1. YAgSe2 [No. 113]: r2SCAN calculated smallest direct gap 1.36 eV
2. Na4HgBi2 [No. 166]: HSE06 calculated smallest direct gap 0.77 eV, calculated band gap including spin-orbit coupling 0.00 eV
3. FeAsO4 [No. 2]: HSE06 calculated smallest direct gap 4.25 eV
4. ZnSbF5 [No. 14]: HSE06 calculated smallest direct gap 5.23 eV, calculated band gap including spin-orbit coupling 5.20 eV, calculated minimum vertical band gap in the presence of SOC 5.20 eV
5. AgCd2AlTe4 [No. 121]: GW (G₀W₀@r2SCAN) calculated smallest direct gap 2.01 eV, quasiparticle weight at the valence band maximum 0.78, quasiparticle renormalization factor Z at the CBM 0.80, calculated band gap including spin-orbit coupling 1.81 eV, calculated minimum vertical band gap in the presence of SOC 1.81 eV
6. HgCdTe2 [No. 198]: HSE06 calculated smallest direct gap 0.19 eV
7. Cs2PuBr4F2 [No. 12]: r2SCAN+rVV10 calculated smallest direct gap 1.32 eV, calculated band gap including spin-orbit coupling 1.15 eV
8. BaCa(OH)2Cl2 [P3m1]: HSE06 calculated smallest direct gap 6.47 eV, calculated band gap including spin-orbit coupling 6.42 eV
9. Zn3Ga4Ge6N14 [No. 143]: HSEsol calculated smallest direct gap 3.53 eV, crystal density 5.97 g/cc, decomposition energy ΔE_d (compound minus competing phases) 33 meV per atom
10. BaZrTeO6 [No. 163]: HSE06 calculated smallest direct gap 4.66 eV, calculated band gap including spin-orbit coupling 4.65 eV
11. AuAlS2 [No. 166]: HSE06 calculated smallest direct gap 3.06 eV, crystal density 6.15 g/cc, decomposition energy ΔE_d (compound minus competing phases) -36 meV per atom
12. Tl5SbO5 [No. 36]: HSE06 calculated smallest direct gap 2.06 eV, calculated band gap including spin-orbit coupling 1.98 eV, calculated minimum vertical band gap in the presence of SOC 1.98 eV
13. EuGa2Se4 [No. 70]: r2SCAN+D4 calculated smallest direct gap 0.34 eV
14. LiMnPO4 [Pnma]: HSE06 calculated smallest direct gap 5.52 eV
15. MnO [No. 15]: HSE06 calculated smallest direct gap 1.77 eV
16. Cd(BF4)Br [No. 12]: HSE06 calculated smallest direct gap 4.70 eV, calculated band gap including spin-orbit coupling 4.62 eV
17. langbeinite-type Cs2Mg2W3O12: HSE06 calculated smallest direct gap 6.41 eV
18. LiBi2TaS6 [No. 146]: HSE06 calculated smallest direct gap 1.93 eV, calculated band gap including spin-orbit coupling 1.50 eV, calculated minimum vertical band gap in the presence of SOC 1.54 eV
19. KSr2PuO5 [No. 71]: HSE06 calculated smallest direct gap 2.94 eV
20. YbMnSi2O7 [No. 5]: HSE06 calculated smallest direct gap 2.92 eV
21. MgCdSeS [No. 156]: HSE06 calculated smallest direct gap 2.72 eV, calculated band gap including spin-orbit coupling 2.64 eV, crystal density 3.98 g/cc, decomposition energy ΔE_d (compound minus competing phases) 62 meV per atom
22. C9H13N5S2 [No. 2]: HSE06 calculated smallest direct gap 3.91 eV, calculated band gap including spin-orbit coupling 3.85 eV
23. HfSi2O6 [No. 15]: HSE06 calculated smallest direct gap 7.52 eV, calculated band gap including spin-orbit coupling 7.43 eV
24. SrSn2Te3 [Pmc21]: HSE06 calculated smallest direct gap 0.91 eV, calculated band gap including spin-orbit coupling 0.82 eV, calculated minimum vertical band gap in the presence of SOC 0.86 eV